{"formula": "Sr2Au3AlSn4", "sg": "P-4m2", "xc": "r2SCAN meta-GGA", "plasma frequency [eV]": 4.41, "rms Fermi velocity [×10⁵ m/s]": 8.70, "resistivity times mean free path [×10⁻¹⁶ Ω m²]": 23.3, "lowest plasma frequency [eV]": 2.07, "highest plasma frequency [eV]": 5.20, "resistivity times mean free path along best axis [×10⁻¹⁶ Ω m²]": 17.1}
{"formula": "orthorhombic IrRhNiFe", "sg": "Pmm2", "xc": "r2SCAN meta-GGA", "plasma frequency [eV]": 4.20, "rms Fermi velocity [×10⁵ m/s]": 3.68, "resistivity times mean free path [×10⁻¹⁶ Ω m²]": 11.1, "lowest plasma frequency [eV]": 3.76, "highest plasma frequency [eV]": 4.44, "resistivity times mean free path along best axis [×10⁻¹⁶ Ω m²]": 10.2}
{"formula": "La12Co6Ga", "sg": "Im-3", "xc": "r2SCAN meta-GGA", "plasma frequency [eV]": 1.78, "rms Fermi velocity [×10⁵ m/s]": 2.00, "resistivity times mean free path [×10⁻¹⁶ Ω m²]": 34.5, "spin polarisation of current [%]": 6}
{"formula": "monoclinic Y3Te2S2", "sg": "C2/m", "xc": "r2SCAN+rVV10", "plasma frequency [eV]": 2.90, "rms Fermi velocity [×10⁵ m/s]": 5.89, "resistivity times mean free path [×10⁻¹⁶ Ω m²]": 35.6, "lowest plasma frequency [eV]": 2.31, "highest plasma frequency [eV]": 3.64, "resistivity times mean free path along best axis [×10⁻¹⁶ Ω m²]": 23.1}
{"formula": "orthorhombic ordered Ba0.5Ca0.5Pt5", "sg": "Pmmm", "xc": "r2SCAN meta-GGA", "plasma frequency [eV]": 4.52, "rms Fermi velocity [×10⁵ m/s]": 5.27, "resistivity times mean free path [×10⁻¹⁶ Ω m²]": 13.5, "lowest plasma frequency [eV]": 4.16, "highest plasma frequency [eV]": 5.14, "resistivity times mean free path along best axis [×10⁻¹⁶ Ω m²]": 9.98}
{"formula": "orthorhombic diruthenium phosphide", "sg": "Pnma", "xc": "r2SCAN meta-GGA", "plasma frequency [eV]": 2.24, "rms Fermi velocity [×10⁵ m/s]": 1.98, "resistivity times mean free path [×10⁻¹⁶ Ω m²]": 21.1, "lowest plasma frequency [eV]": 1.98, "highest plasma frequency [eV]": 2.52, "resistivity times mean free path along best axis [×10⁻¹⁶ Ω m²]": 18.1}
{"formula": "orthorhombic In9Pt4Mg11", "sg": "Cmmm", "xc": "r2SCAN meta-GGA", "plasma frequency [eV]": 5.18, "rms Fermi velocity [×10⁵ m/s]": 8.29, "resistivity times mean free path [×10⁻¹⁶ Ω m²]": 16.3, "lowest plasma frequency [eV]": 4.58, "highest plasma frequency [eV]": 6.14, "resistivity times mean free path along best axis [×10⁻¹⁶ Ω m²]": 12.6}
{"formula": "monoclinic ZrHf2Ca3P6", "sg": "C2/m", "xc": "r2SCAN meta-GGA", "plasma frequency [eV]": 2.00, "rms Fermi velocity [×10⁵ m/s]": 5.55, "resistivity times mean free path [×10⁻¹⁶ Ω m²]": 69.7, "lowest plasma frequency [eV]": 1.74, "highest plasma frequency [eV]": 2.14, "resistivity times mean free path along best axis [×10⁻¹⁶ Ω m²]": 62.0}